DFT-HSE06 gives In on Ga's site next to a vacancy of Ga in β-Ga2O3 [C2/m] (remark: In_Ga–v_Ga(-3) may not be converged; In_Ga–v_Ga can rearrange into a lower defect; shallow levels aren't counted) a q_min (most negative stable charge) of -3 e. DFT-HSE06 gives the Sn_{Hf}–Ta_{Hf} complex in monoclinic HfO2 [P21/c, #14] (remark: some electrons of Sn_Hf–Ta_Hf(-3) may be the host's own; shallow levels aren't counted) a q_min (most negative stable charge) of -3 e. DFT-HSE06 gives the C_{O}–Ti_{Zr} complex in monoclinic O2Zr [P21/c, #14] (remark: some electrons of C_O–Ti_Zr(-3) may be the host's own; shallow levels aren't counted) a q_min (most negative stable charge) of -3 e.